DFT results

wurtzite ZnS (space group P63mc) was studied in Stillinger-Weber (force field), where its unit cell volume (Z = 2) equals 78.99 Å³. Within GGA-PBEsol, rhombohedral BaSr₂Si₆ (space group R3̄, #148) is found to have a unit cell volume (hexagonal axes) of 631.3 Å³, a number of atoms in the cell of 27 and a volume per atom of 23.38 Å³. cubic TcSb (space group P2₁3, #198) was studied in r²SCAN, where its unit cell volume equals 144.6 Å³ and its number of atoms in the cell equals 8. triclinic ZnCu₂In₂S₅ (space group P1, #1) was studied in PET-OMAD-S (machine-learned potential), where its unit cell volume (20 atoms) equals 409.4 Å³. tetragonal Au₄Cu₃ (space group I4/mmm, #139) was studied in PET-OMat-S (machine-learned potential), where its unit cell volume equals 214.8 Å³ and its number of atoms in the cell equals 14. rhombohedral Cd₂AsCl (space group R3m, #160) was studied in DFT-LDA, where its unit cell volume (hexagonal axes, 12 atoms) equals 327.9 Å³. monoclinic WSbO₅F (space group Cc, #9) was studied in r²SCAN, where its unit cell volume (32 atoms) equals 546.9 Å³ and its volume per atom equals 17.09 Å³. Within r²SCAN, tetragonal Ra₂MgF₆ (space group I4/mmm, #139) is found to have a unit cell volume of 283.7 Å³ and a number of formula units Z of 2.